First-principles data

P-3m1 Pr2O2S(01-11) on Pnnm RuP2(010)
functional: r²SCAN+rVV10 with HSE06 band edges
remark: 4f levels left out
VBO (Pr₂O₂S − RuP₂): -1.09 eV
CBO (Pr₂O₂S − RuP₂): 1.74 eV

SrHfGeO₅ (space group C2/c)
functional: DFT (r2SCAN)
average second-order on-site IFC of Sr atoms: 118 N/m
average second-order on-site IFC of Hf atoms: 382 N/m
average second-order on-site IFC of Ge atoms: 572 N/m
average second-order on-site IFC of O atoms: 234 N/m